Calculated properties

* Pt2Cu3Zn8 in C2/m: r²SCAN d_NN(Cu–Cu) 2.40 Å, nearest-neighbour Pt–Zn distance 2.45 Å, d_NN(Zn–Zn) 2.45 Å, nearest-neighbour Cu–Zn distance 2.46 Å